Calculated properties

At the G0W0@HSE06 level, monoclinic In2V2O7 [Cm] (start: HSE06) shows a bandgap from single-shot GW on top of HSE06 of 2.52 eV, a spin-conserving Eg^dir (G0W0/HSE06) of 2.71 eV, a spin splitting of the conduction band edge (HSE06+G0W0) of 0.34 eV and a valence band edge spin splitting (HSE06+G0W0) of 2.70 eV.